First-principles data

Within PET-OMat-S (machine-learned potential), Cd₃PtAu₂ [P4/mmm] is found to have a volume of the conventional unit cell of 112.7 Å³, a number of formula units Z of 1 and a volume per atom of 18.78 Å³.
Si₃AsH₆ [P-3] was studied in r²SCAN, where its volume of the conventional unit cell equals 495.6 Å³ and its number of atoms in the cell equals 20.
Within r2SCAN+rVV10, half-Heusler MgPtSb is found to have a volume of the conventional unit cell (12 atoms) of 246.6 Å³.
Within HSE06+D3, In₂Al₄Te₅Se [Cm] is found to have a volume of the conventional unit cell of 775.4 Å³ and a number of atoms in the cell of 24.
Within r2SCAN+U, La2MnRhO6 [P21/c] is found to have a volume of the conventional unit cell (20 atoms) of 247.0 Å³.
FeMoO(PO₄) [Pnma] was studied in r2SCAN+U, where its volume of the conventional unit cell (Z = 4) equals 384.3 Å³.
Within EAM (force field), bcc Ru is found to have a volume of the conventional unit cell of 26.75 Å³ and a number of atoms in the cell of 2.
Ta₃Cu₄ [I4/mmm] was studied in PBEsol, where its volume of the conventional unit cell (14 atoms) equals 197.2 Å³.
beta-GeTe was studied in LDA, where its volume of the conventional unit cell (Z = 4) equals 201.6 Å³ and its volume per atom equals 25.21 Å³.
Within r²SCAN, NbFe₄Ag [F-43m] is found to have a volume of the conventional unit cell of 326.2 Å³ and a number of formula units Z of 4.
Within PET-OMat-S (machine-learned potential), Ta5Nb3 [Im-3m] is found to have a volume of the conventional unit cell of 292.3 Å³ and a number of formula units Z of 2.
Within PBEsol, Pt2CuGa [Cmmm] is found to have a volume of the conventional unit cell (8 atoms) of 110.4 Å³ and a volume per atom of 13.80 Å³.
NiSi [C2/m] was studied in r2SCAN+SOC, where its volume of the conventional unit cell (16 atoms) equals 189.7 Å³.
Within PET-OMATPES (a learned potential that was trained on r2SCAN), at its own relaxed structure and not DFT's, witherite (BaCO3) [Pnma] is found to have a volume of the conventional unit cell of 304.6 Å³ and a number of formula units Z of 4.
Within r²SCAN, Li₂MgSnS₄ [Pc] is found to have a volume of the conventional unit cell of 357.6 Å³ and a number of atoms in the cell of 16.
Within vdW-DF3-opt2, Cu₄Al [P2₁3] is found to have a volume of the conventional unit cell of 244.3 Å³, a number of atoms in the cell of 20 and a volume per atom of 12.22 Å³.
AcThB₂C₂ [P-1] was studied in r²SCAN, where its volume of the conventional unit cell equals 202.1 Å³, its number of formula units Z equals 2 and its volume per atom equals 16.84 Å³.
Within PET-OMat-S (machine-learned potential), CaLa₅ [C2/m] is found to have a volume of the conventional unit cell (12 atoms) of 456.0 Å³ and a volume per atom of 38.00 Å³.
Within LAK, ilmenite FeTiO3 [R-3] is found to have a volume of the conventional unit cell (hexagonal axes, 30 atoms) of 316.2 Å³.
NaIrO3 [Cmcm] was studied in PBEsol, where its volume of the conventional unit cell (Z = 4) equals 224.0 Å³ and its volume per atom equals 11.20 Å³.
Within r²SCAN, Ti4NiGe3 [I4/mcm] (remark: doubtful) is found to have a volume of the conventional unit cell of 480.9 Å³ and a number of atoms in the cell of 32.
InGa2AlP4 [C2/m] was studied in GFN1-xTB (tight binding), where its volume of the conventional unit cell (16 atoms) equals 298.9 Å³ and its volume per atom equals 18.68 Å³.
Within r²SCAN, AgZnAl [P-3m1] is found to have a volume of the conventional unit cell of 94.68 Å³, a number of atoms in the cell of 6 and a volume per atom of 15.78 Å³.
Ag₂ZnAlTe₄ [C2] was studied in r²SCAN, where its volume of the conventional unit cell (16 atoms) equals 484.3 Å³ and its volume per atom equals 30.27 Å³.
Within r²SCAN, BeSiN₂ [P-4m2] is found to have a volume of the conventional unit cell of 33.12 Å³ and a number of atoms in the cell of 4.
Within r²SCAN, Ca₂PbSnSi₂O₁₀ [P2₁] is found to have a volume of the conventional unit cell (Z = 2) of 427.5 Å³.
LuNiC₂ [Amm2] was studied in vdW-DF3-opt2, where its volume of the conventional unit cell equals 91.12 Å³, its number of formula units Z equals 2 and its volume per atom equals 11.39 Å³.
Within MACE-MPA-0 (machine-learned potential), Ba₂VO₄ [I4/mmm] is found to have a volume of the conventional unit cell of 221.4 Å³ and a number of formula units Z of 2.
YMnNiC₂ [I-4m2] was studied in r²SCAN, where its volume of the conventional unit cell equals 113.4 Å³, its number of formula units Z equals 2 and its volume per atom equals 11.34 Å³.
Within HSE06+D3, Au₄PaSb₃P₈F₄₈ [P-1] is found to have a volume of the conventional unit cell of 1057 Å³, a number of formula units Z of 1 and a volume per atom of 16.52 Å³.
Within PBEsol, GaAlN2 [Pna21] is found to have a volume of the conventional unit cell of 174.6 Å³ and a number of formula units Z of 4.
Within r²SCAN, eta-AuSn₄ [Ccce] is found to have a volume of the conventional unit cell (Z = 4) of 509.8 Å³ and a volume per atom of 25.49 Å³.